{"compound": "Ti₃TaAl₂C₂", "space_group": "P3m1", "method": "RPA on RPBE's orbitals, for r2SCAN+rVV10's lowest face", "surface energy in the random phase approximation [J/m2]": 2.27}